Q: What does r2SCAN with HSE06 band edges give for a missing In atom in barium indium tantalate (Fm-3m) (in the growth that favours it most)?
A: The formation energy E_f of the defect with charge 0 for a Fermi level at the top of the valence band is 4.65 eV and the formation energy E_f of the defect with charge -3 for a Fermi level at the top of the valence band is 8.22 eV.

Q: What does r²SCAN give for Ca2Zr7O16 (R-3)?
A: The dimensionless Fröhlich coupling strength for electrons is 5.15, the electron-polaron binding energy Eb is 440 meV, the hole Fröhlich coupling constant is 4.90, the stabilisation energy of the hole polaron is 420 meV and the averaged LO-phonon energy ELO is 79 meV.

Task: estimate the AM05 result for MgScSi2 (P4/mmm).
Answer: calculated electronic band gap 0.0 eV

Task: estimate the r²SCAN result for HfCu (P4mm).
Answer: distance between nearest copper atoms 2.58 Å and nearest-neighbour Hf–Cu distance 2.74 Å